{"formula": "La₃PdC", "sg": "C2/m, No. 12", "xc": "r2SCAN", "absorption cross section per particle volume (C_abs/V) for a small sphere immersed in water, 400 to 700 nm [μm²/μm³]": 18, "absorption cross section per particle volume (C_abs/V) for a small sphere immersed in water, 700 to 1350 nm [μm²/μm³]": 6.3}
{"formula": "ZrSSe", "sg": "Pmn2₁, No. 31", "case": "on the lattice of TiSSe", "xc": "optB86b-vdW", "density of states within about 0.4 eV of the Fermi energy [states/eV per atom]": 0.179}
{"formula": "ordered Ta₀.₅Nb₀.₅Fe", "sg": "Fm-3m, No. 225", "xc": "r2SCAN", "bare intraband plasma frequency ħω_p [eV]": 5.33, "energy of the lowest-lying plasmon [eV]": 20.78, "total solar absorptance of an opaque surface [%]": 41, "visible light transmittance of a 10 nm film [%]": 19, "average interband dielectric loss factor ε″ over the 800–2500 nm band": 31}
{"formula": "Ni₃InN", "sg": "Pm-3m, No. 221", "xc": "r2SCAN", "density ρ [g cm⁻³]": 8.96, "formation energy with respect to competing phases [meV per atom]": -37, "cohesive energy [eV atom⁻¹]": 4.37, "DOS at the Fermi level [per eV per atom]": 0.30}
{"formula": "NaMgSb", "sg": "P4/nmm, No. 129", "case": "at 300 K", "xc": "r²SCAN+rVV10", "cubic anharmonic force as a percentage of the harmonic force at classical thermal displacements": 21, "four-phonon scattering as a percentage of all scattering of heat-carrying phonons": 17, "percentage of κ_lat carried by phonon coherences": 3}
{"formula": "Y₃ScO₆", "sg": "Cmc2₁, No. 36", "xc": "r2SCAN", "frequency-pressure slope of the highest phonon mode [cm-1/GPa]": 3.8, "Grüneisen parameter of the highest-frequency mode": 0.85, "minimum Grüneisen coefficient of vibrational modes with wavenumbers of at least 50 cm-1": -0.2, "bulk modulus B [GPa]": 147}
{"formula": "CuTa₂S₆", "sg": "C2/m, No. 12", "xc": "r²SCAN+rVV10", "absolute value of eQV_zz/h at the tantalum nucleus [MHz]": 1233, "highest-frequency Ta NQR line [MHz]": 257}
{"formula": "PaBr₁₁", "sg": "P-1, No. 2", "xc": "r²SCAN+rVV10", "theoretical minimum direct band gap [eV]": 2.00, "theoretical SOC-corrected band gap [eV]": 1.86}